Calculated properties

r²SCAN run on Pb₂ZnTeF₄ (space group Pmn2₁) finished: shear modulus G = 19 GPa, elastic modulus = 49 GPa
r²SCAN run on Ca₄CuAgN₂ (space group Amm2) finished: shear modulus G = 32.9 GPa, elastic modulus = 82.5 GPa, Poisson's ratio ν = 0.25, calculated density = 3.80 g/cm3, B = 54.7 GPa, universal anisotropy index A^U = 0.16
r2SCAN+rVV10 run on Li₂HgCl₄ (space group Imma) finished: shear modulus G = 10 GPa, elastic modulus = 28 GPa
r2SCAN+rVV10 run on Sc₃Te₄ (space group Pbam) finished: shear modulus G = 33.8 GPa, elastic modulus = 81.7 GPa, Poisson's ratio ν = 0.21, calculated density = 5.38 g/cm3, B = 46.9 GPa, universal anisotropy index A^U = 0.18
r²SCAN run on MgPtAu6 (space group I4/mmm) finished: shear modulus G = 27.8 GPa, elastic modulus = 78.6 GPa, Poisson's ratio ν = 0.41, calculated density = 17 g/cm3, B = 147 GPa, universal anisotropy index A^U = 0.41
r²SCAN run on Sc₄CoCu₂ (space group Cmmm) finished: shear modulus G = 42.8 GPa, elastic modulus = 109 GPa, Poisson's ratio ν = 0.27, calculated density = 4.72 g/cm3, B = 80.5 GPa, universal anisotropy index A^U = 0.43
r²SCAN run on Sr2PdIn3 (space group Cm) finished: shear modulus G = 21.4 GPa, elastic modulus = 55.6 GPa, Poisson's ratio ν = 0.30, calculated density = 6.26 g/cm3, B = 45.5 GPa, universal anisotropy index A^U = 0.88
r²SCAN run on Y₂Si₄CN₆ (space group P2₁/c) finished: shear modulus G = 109 GPa, elastic modulus = 273 GPa, Poisson's ratio ν = 0.25, calculated density = 4.23 g/cm3, B = 175 GPa, universal anisotropy index A^U = 0.22; vs expt.: density 4.23 g/cm³ (X-ray density)